Ca₂YHfBi₄ intermetallic (No. 10) was studied in r²SCAN+rVV10, where its interband imaginary permittivity ε″ at 3 eV equals 7.7 and its interband imaginary permittivity ε″ at 5 eV equals 9.5.